Ba$_2$YNbO$_6$ (No. 87), free carriers (electrons) by r2SCAN + SOC => Seebeck coefficient at 600 K (doping 1e+18 per cm³) -737 μV/K, Seebeck coefficient at 600 K (doping 1e+19 per cm³) -538 μV/K, Seebeck coefficient at 600 K (doping 1e+20 per cm³) -341 μV/K, Seebeck coefficient at 600 K (doping 1e+21 per cm³) -149 μV/K
InNbO$_4$ (No. 30), free carriers (electrons) by r2SCAN + SOC => Seebeck coefficient at 600 K (doping 1e+18 per cm³) -808 μV/K, Seebeck coefficient at 600 K (doping 1e+19 per cm³) -610 μV/K, Seebeck coefficient at 600 K (doping 1e+20 per cm³) -411 μV/K, Seebeck coefficient at 600 K (doping 1e+21 per cm³) -214 μV/K